Computed values

| Crystal | Symmetry | System | Functional | Remark | Result |
|---|---|---|---|---|---|
| HfTi2InN | P4/mmm | - | r2SCAN meta-GGA | - | B_0 156 GPa |
| CaW2Si2C | P4/mmm | - | r2SCAN meta-GGA | - | mean atoms-in-molecules (AIM) charge on Ca 1.41 e; mean atoms-in-molecules (AIM) charge on W 0.69 e; mean atoms-in-molecules (AIM) charge on Si -0.58 e; mean atoms-in-molecules (AIM) charge on C -1.62 e |
| GaTaCl6 | R-3 | - | r²SCAN+rVV10 | - | computed energy gap 1.86 eV |
| B3 BeTe(110) grown on cubic SiGe(110), coincidence cell 2 | - | - | r²SCAN+rVV10 | this method missed its lab check | barrier height for holes going from BeTe to SiGe -0.61 eV; barrier height for electrons going from SiGe to BeTe 0.74 eV |
| ScMgSi | I4/mmm | - | r2SCAN meta-GGA | - | mean atoms-in-molecules (AIM) charge on Sc 1.51 e; mean atoms-in-molecules (AIM) charge on Mg 1.46 e; mean atoms-in-molecules (AIM) charge on Si -2.64 e |
| wurtzite-stannite Ag2HgSnSe4 | - | substitutional Sr on the Ag site (Sr(Ag)) | r²SCAN+rVV10 with HSE06 band edges | - | (0/1+) charge transition level above the VBM 0.43 eV; (0/1+) charge transition level below the CBM 0.01 eV |
| Ti2Ag | I4/mmm | - | r2SCAN meta-GGA | - | Re ε_r at 633 nm wavelength -1.1; Im(ε) at 633 nm 29 |
| K4PdP2S8 | P-1 | - | r²SCAN+rVV10 | - | G 9.9 GPa; Young modulus 25.4 GPa; Poisson coefficient 0.29; density ρ 2.54 g/cm^3; B 19.4 GPa; universal anisotropy index A^U 1.5 |
| TlYGeBr6 | P312 | - | r²SCAN+rVV10 | - | effective mass of electrons in the (001) plane 1.5 m0; electron effective mass along [001] 0.95 m0 |
| Mg3HgTe4 | P-43m | interstitial Te, in the growth that favours it most | r²SCAN+rVV10 with HSE06 band edges | - | formation energy at the VBM for charge state +4 1.31 eV; formation energy at the VBM for charge state +3 1.08 eV; formation energy at the VBM for charge state +2 0.93 eV; formation energy at the VBM for charge state +1 1.05 eV; formation energy at the VBM for charge state 0 1.69 eV; formation energy at the VBM for charge state -1 4.26 eV |
| K2TlAsBr6 | R3 | - | r2SCAN meta-GGA | - | effective mass of electrons 0.44 m0 |
| C20H32MnN6O12 | P-1 | - | r²SCAN+rVV10 | - | m*_DOS (electrons) 8.5 m0; effective conduction band density of states (300 K) 6.2e+20 per cm³; ΔE to next CB (same spin) 0.00 eV; energy distance to the bottom of the conduction band of opposite spin 0.02 eV; m_h 27 m0; m_h* (DOS) 9.2 m0 |
| Fd-3m YPt2(100) on P63/mmc PtSn(10-10) | - | - | r²SCAN+rVV10 | - | ideal work of separation 2.76 J/m²; smallest cross-interface atomic separation 2.64 angstrom; contact potential difference -0.584 eV |
| CoAs2O6 | P-31m | - | derived from the RPA on the spins' coupling (on r²SCAN+U's orbitals) | - | RPA stabilisation of the most favourable antiparallel state with respect to the ferromagnet 5 meV per magnetic atom |
| HgCd2SeS2 | Cmc21 | V on Cd's site | r²SCAN+rVV10 with HSE06 band edges | further charges may be stable | (2+/3+) charge transition level above the VBM 0.10 eV; (2+/3+) charge transition level below the CBM 1.29 eV; (1+/2+) charge transition level above the VBM 0.27 eV; (1+/2+) charge transition level below the CBM 1.12 eV |
| Co13Rh3 | P-6m2 | - | r2SCAN meta-GGA | - | J_s 1.73 T; spin polarisation at the Fermi level -57 % |